When palladium iridium selenide (PdIr3Se8) (space group C2/m, No. 12) is calculated with r2SCAN+rVV10, the energy above hull is 49 meV/atom, the cohesive energy is 4.41 eV/atom, the states at Fermi level is 0.44 per eV per atom, the unenhanced Sommerfeld coefficient is 12.5 mJ/(mol K²), the density is 9.15 g/cm³ and the formation energy with spin-orbit coupling is -0.347 eV/atom.
When Pd3AuSn intermetallic (space group Cmcm, No. 63) is calculated with r2SCAN, the energy above hull is 92 meV/atom, the cohesive energy is 4.11 eV/atom, the states at Fermi level is 0.35 per eV per atom, the unenhanced Sommerfeld coefficient is 4.15 mJ/(mol K²), the density is 12.52 g/cm³ and the formation energy with spin-orbit coupling is -0.306 eV/atom.